DFT results

Crystal  Symmetry  System  Theory  Remark  Result
Ba3OsO7  P4/mbm  -  r²SCAN  -  hole effective mass mh* in the (001) plane 1.7 m₀; hole effective mass along the c axis 1.6 m₀
Cd4HgS4Te  Imm2  +2% biaxial strain in the (001) plane, other dimensions held  HSE06  -  average nearest-neighbour interatomic distance 2.624 angstrom; shortest S–X distance (X in the first shell) 2.595 angstrom; longest S bond length in the first coordination shell 2.613 angstrom
melt-quenched amorphous In2O3-ZnO-HfO2 (molar ratio 61.3:29:9.7)  -  -  r²SCAN+rVV10  a learned potential made the glass  harmonic specific heat at 500 K 0.419 J/(g K); harmonic specific heat at 600 K 0.430 J/(g K)
Y2TiPd3Ga4  No. 115  -  r²SCAN  -  volume per atom 18.6 Å³ per atom
Bi2CoMnO6  C2/c  -  HSE06  -  calculated direct gap Eg^dir 2.30 eV; calculated band gap including spin-orbit coupling 1.95 eV
Pb (111)/Ta2C (0001) interface  -  -  r²SCAN+rVV10  -  separation work 2.65 J m-2; work of adhesion Wad (at most 2γ_metal) 0.931 J m-2; θc 0 °; interfacial spacing d 2.49 angstrom
Sc2VRu3  No. 65  -  r²SCAN  -  G-modulus 87.5 GPa; Young modulus 227 GPa; Poisson's ratio ν 0.30; theoretical density 8.06 g cm⁻³; bulk modulus 184 GPa; universal anisotropic index 0.34
Sr2La2O5  No. 64  -  HSE06  -  optical dielectric constant 3.99; wavenumber of the lowest optical phonon at the Γ point 59 1/cm; highest Γ-point phonon frequency including LO–TO splitting 563 1/cm